First-principles data

crystal & symmetry & method & remark & result \\
\hline
RaTcO3 & P63/mmc & DFT-r2SCAN & - & net magnetic moment 0.00 μB/formula unit \\
CrTaO4 & Imma & r2SCAN+U & - & total magnetic moment per formula unit 0.00 μB \\
tetragonal Co$_{4}$TiGe$_{3}$ & I4/mmm & DFT-r2SCAN & another spin order may be lower & magnetic moment 3.80 μB/formula unit \\
Mg4Ir10CoNiB4 & P4/m & DFT-PBEsol & another spin order may be lower & total magnetic moment per formula unit 2.54 μB \\
FeRhPt2 & P4/mmm & DFT-r2SCAN & - & magnetic moment per formula unit 5.07 μB \\
Li6BeO4 & C2/c & DFT-r2SCAN & - & magnetic moment per formula unit 0.00 μB \\
monoclinic CrLiNa$_{3}$SbO$_{6}$ & C2 & r2SCAN+U & - & magnetic moment 0.00 μB/formula unit \\
orthorhombic Pd$_{2}$Ir$_{3}$Th$_{3}$ & Cmcm & DFT-PBE & - & net moment 0.00 μB/formula unit \\
monoclinic Ru$_{4}$CaSrAs$_{4}$ & C2/m & DFT-r2SCAN & - & total spin moment 0.00 μB per formula unit \\
monoclinic CoGe$_{2}$S$_{4}$ & C2 & DFT-r2SCAN & - & magnetic moment per formula unit 0.00 μB \\
rhombohedral Al$_{32}$Co$_{15}$Zr$_{12}$ & R3m & DFT-r2SCAN & - & net magnetic moment per f.u. 13.13 Bohr magnetons \\
tetragonal CrRbH$_{4}$ & P4/mmm & DFT-r2SCAN & - & net magnetic moment 0.00 μB per formula unit \\
orthorhombic GaCo$_{2}$Y$_{6}$ & Immm & DFT-r2SCAN & the magnetic order is undecided & total spin moment per formula unit 0.00 μB \\
orthorhombic Ni$_{2}$Mn & Immm & r2SCAN+rVV10 & - & magnetic moment 0.00 μB per formula unit \\
orthorhombic Co$_{3}$MnBa$_{2}$Sb$_{4}$ & C222 & SCAN+rVV10 & another spin order may be lower & magnetic moment 7.56 μB per formula unit \\
BiMnO(AsO4) & P-1 & r2SCAN+rVV10 & - & net magnetic moment per f.u. 0.00 Bohr magnetons \\